Calculations on chalcopyrite copper aluminum telluride (temperature: 900, bands: hse06, doping: 19) with Boltzmann transport with scattering in proportion to the density of states (r2SCAN's bands fitted to HSE06's, with spin-orbit coupling) yield a Seebeck coefficient with 10¹⁹ electrons per cm³ at 900 K, with scattering in proportion to the density of states of -304 μV/K and a Seebeck coefficient with 10¹⁹ holes per cm³ at 900 K, with scattering in proportion to the density of states of 345 μV/K.